formula; space group; theory; result
triclinic Ti2VTeSe4; P-1; r2SCAN+rVV10; volume of the unit cell (Z = 8) 1398 Å³
tetragonal Li2BaTiO4; I-42m; LDA; "volume of the unit cell 200.8 Å³; number of formula units Z 2"
NiAs-type palladium monotelluride; -; PBEsol; "volume of the unit cell 84.08 Å³; number of formula units Z 2; volume per atom 21.02 Å³"
Sc6CN2; P-31m; r2SCAN; "volume of the unit cell (9 atoms) 149.9 Å³; volume per atom 16.66 Å³"